Compound & Theory & Result \\
\hline
gold(111) in contact with lanthanum indate (100) & r2SCAN+rVV10 & interfacial distance 2.15 Å \\
platinum(001) in contact with strontium fluoride (111) & r2SCAN+rVV10 & interfacial distance 2.35 Å \\
platinum(001) in contact with rutile-type titanium dioxide (100) & r2SCAN+rVV10 & interfacial distance 1.53 Å \\
Ni(111) on AlF3(10−10) (rhombohedral trifluoride structure) & r2SCAN+rVV10 & interfacial distance 2.32 Å \\
ruthenium(0001) in contact with Ti-terminated pentatitanium trisilicide (0001) & r2SCAN+rVV10 & interfacial distance 0.96 Å \\
nickel(111) in contact with B-terminated hafnium diboride (0001) & r2SCAN+rVV10 & interfacial distance 1.72 Å \\
Mo(110) on YAlO3(001) (orthorhombic perovskite structure) & r2SCAN+rVV10 & interfacial distance 1.61 Å \\
TiAl(101) on Sb2O3(100) (valentinite structure) & r2SCAN+rVV10 & interfacial distance 2.13 Å \\
Zn(0001) on Ga2O3(010) (β-gallia structure) & r2SCAN+rVV10 & interfacial distance 2.02 Å \\
Co(0001) on TiO2(110) (rutile structure) & r2SCAN+rVV10 & interfacial distance 1.55 Å \\
platinum ditelluride monolayer in contact with niobium nitride (100) & r2SCAN+rVV10 & interlayer distance 2.89 Å; WF of the contact 3.19 eV; vacuum level shift on adding the 2D layer 1.23 eV \\
magnesium(0001) in contact with magnesium oxide (001) & r2SCAN+rVV10 & interfacial distance 2.91 Å \\